CdIn$_{4}$P$_{4}$Se (R3m) was studied in r2SCAN + spin-orbit coupling (remark: The undoped crystal's own electrons and holes change the coefficient by 10 μV/K or more up to 10¹⁸ per cm³ at 900 K, and the second set's often at heavier doping and lower temperature too. Those values hang on the gap, and on giving electrons and holes the same relaxation time. r2SCAN usually makes a gap too narrow. HSE06 gives these bands a gap of 1.24 eV), where its thermopower S (undoped, T = 600 K) equals -604 μV K⁻¹ and its thermopower S (undoped, T = 900 K) equals -398 μV K⁻¹.
Within HSE06 + spin-orbit coupling, KHgSb (P63/mmc) is found to have a Seebeck coefficient S$_{a}$ of the undoped material at room temperature of -264 μV K⁻¹, a Seebeck coefficient S$_{a}$ of the undoped material at 600 K of -160 μV K⁻¹ and a Seebeck coefficient S$_{a}$ of the undoped material at 900 K of -129 μV K⁻¹.
Ca2Sb2S5 (P21/c) was studied in r2SCAN + spin-orbit coupling, where its intrinsic Seebeck coefficient along the direction of highest electrical conductivity at 900 K equals -820 μV K⁻¹ and its S (undoped, second-best conducting axis, 900 K) equals 847 μV K⁻¹.
Within HSE06 + spin-orbit coupling, Cu$_{2}$CdSnTe$_{3}$S (Cm) is found to have an intrinsic Seebeck coefficient along the direction of highest electrical conductivity at room temperature of -274 μV K⁻¹, an intrinsic Seebeck coefficient along the direction of highest electrical conductivity at 600 K of -207 μV K⁻¹, an intrinsic Seebeck coefficient along the direction of highest electrical conductivity at 900 K of -146 μV K⁻¹, a S (undoped, second-best conducting axis, 300 K) of -464 μV K⁻¹, a S (undoped, second-best conducting axis, 600 K) of -224 μV K⁻¹ and a S (undoped, second-best conducting axis, 900 K) of -141 μV K⁻¹.
AgAlSiTe$_{4}$ (I$\bar{4}$) was studied in r2SCAN + spin-orbit coupling, where its Seebeck coefficient S$_{a}$ of the undoped material at 600 K equals -22 μV K⁻¹, its Seebeck coefficient S$_{a}$ of the undoped material at 900 K equals -57 μV K⁻¹, its S$_{c}$ (undoped, 600 K) equals -390 μV K⁻¹ and its S$_{c}$ (undoped, 900 K) equals -303 μV K⁻¹.
AgCuCdSiTe$_{4}$ (I$\bar{4}$) was studied in HSE06 + spin-orbit coupling, where its Seebeck coefficient S$_{a}$ of the undoped material at 600 K equals -455 μV K⁻¹, its Seebeck coefficient S$_{a}$ of the undoped material at 900 K equals -298 μV K⁻¹, its S$_{c}$ (undoped, 600 K) equals -338 μV K⁻¹ and its S$_{c}$ (undoped, 900 K) equals -177 μV K⁻¹.
SmAgPb (P6$_{3}$mc) was studied in DFT-HSE06, where its thermopower S (undoped, T = 300 K) equals -14 μV K⁻¹, its thermopower S (undoped, T = 600 K) equals -24 μV K⁻¹ and its thermopower S (undoped, T = 900 K) equals -28 μV K⁻¹.
Within r2SCAN + spin-orbit coupling, PrRhC2 (Amm2) (remark: The undoped crystal's own electrons and holes change the coefficient by 10 μV/K or more up to 10²¹ per cm³ at 300 K, up to 10²¹ at 600 K and up to 10²¹ at 900 K, and the second set's often at heavier doping and lower temperature too. Those values, of which some even have their sign reversed, hang on the overlap, and on giving electrons and holes the same relaxation time. r2SCAN can close a real gap) is found to have a Seebeck coefficient S$_{a}$ of the undoped material at room temperature of -21 μV K⁻¹, a Seebeck coefficient S$_{a}$ of the undoped material at 600 K of -40 μV K⁻¹, a Seebeck coefficient S$_{a}$ of the undoped material at 900 K of -57 μV K⁻¹, a thermopower S (undoped, b direction, 300 K) of -8 μV K⁻¹, a thermopower S (undoped, b direction, 600 K) of -17 μV K⁻¹ and a thermopower S (undoped, b direction, 900 K) of -23 μV K⁻¹.
Within r2SCAN + spin-orbit coupling, WGe2 (Pnma) (remark: The undoped crystal's own electrons and holes change the coefficient by 10 μV/K or more up to 10²¹ per cm³ at 300 K, up to 10²¹ at 600 K and up to 10²¹ at 900 K, and the second set's often at heavier doping and lower temperature too. Those values hang on the overlap, and on giving electrons and holes the same relaxation time. HSE06 gives these bands no gap) is found to have a Seebeck coefficient S$_{a}$ of the undoped material at room temperature of -23 μV K⁻¹, a Seebeck coefficient S$_{a}$ of the undoped material at 600 K of -35 μV K⁻¹, a Seebeck coefficient S$_{a}$ of the undoped material at 900 K of -43 μV K⁻¹, a thermopower S (undoped, b direction, 300 K) of 36 μV K⁻¹, a thermopower S (undoped, b direction, 600 K) of 56 μV K⁻¹ and a thermopower S (undoped, b direction, 900 K) of 65 μV K⁻¹.
Within r2SCAN + spin-orbit coupling, wurtzite CuI (P63mc) is found to have a thermopower S (undoped, T = 900 K) of -620 μV K⁻¹.
Within r2SCAN + spin-orbit coupling, Ge$_{3}$TeSe$_{2}$ (P2$_{1}$/m) (remark: The undoped crystal's own electrons and holes change the coefficient by 10 μV/K or more up to 10¹⁸ per cm³ at 300 K, up to 10¹⁹ at 600 K and up to 10²⁰ at 900 K, and the second set's often at heavier doping and lower temperature too. Those values, of which some even have their sign reversed, hang on the gap, and on giving electrons and holes the same relaxation time. r2SCAN usually makes a gap too narrow. HSE06 gives these bands a gap of 0.42 eV) is found to have a thermopower S (undoped, T = 300 K) of -239 μV K⁻¹, a thermopower S (undoped, T = 600 K) of -144 μV K⁻¹ and a thermopower S (undoped, T = 900 K) of -117 μV K⁻¹.
Within r2SCAN + spin-orbit coupling, Ca$_{2}$Pd$_{2}$Ge (Fdd2) (remark: The undoped crystal's own electrons and holes change the coefficient by 10 μV/K or more up to 10²⁰ per cm³ at 300 K, up to 10²¹ at 600 K and up to 10²¹ at 900 K, and the second set's often at heavier doping and lower temperature too. Those values, of which some even have their sign reversed, hang on the overlap, and on giving electrons and holes the same relaxation time. HSE06 gives these bands no gap) is found to have a Seebeck coefficient S$_{a}$ of the undoped material at room temperature of 10 μV K⁻¹, a Seebeck coefficient S$_{a}$ of the undoped material at 600 K of 15 μV K⁻¹, a Seebeck coefficient S$_{a}$ of the undoped material at 900 K of 19 μV K⁻¹, a thermopower S (undoped, b direction, 300 K) of -14 μV K⁻¹, a thermopower S (undoped, b direction, 600 K) of -10 μV K⁻¹ and a thermopower S (undoped, b direction, 900 K) of -2 μV K⁻¹.
Within HSE06 + spin-orbit coupling, CoGeS (P2$_{1}$/c) is found to have a thermopower S (undoped, T = 300 K) of 304 μV K⁻¹, a thermopower S (undoped, T = 600 K) of 180 μV K⁻¹ and a thermopower S (undoped, T = 900 K) of 135 μV K⁻¹.
Within HSE06 + spin-orbit coupling, W$_{2}$MoSe$_{4}$S$_{2}$ (P3m1) is found to have a thermopower S (undoped, T = 600 K) of -201 μV K⁻¹ and a thermopower S (undoped, T = 900 K) of -164 μV K⁻¹.
Sr$_{2}$MgAsP (Cmc2$_{1}$) was studied in r2SCAN + spin-orbit coupling, where its thermopower S (undoped, T = 900 K) equals -380 μV K⁻¹.
SrGaSn (P6$_{3}$/mmc) was studied in HSE06 + spin-orbit coupling, where its thermopower S (undoped, T = 300 K) equals -5 μV K⁻¹, its thermopower S (undoped, T = 600 K) equals -15 μV K⁻¹ and its thermopower S (undoped, T = 900 K) equals -27 μV K⁻¹.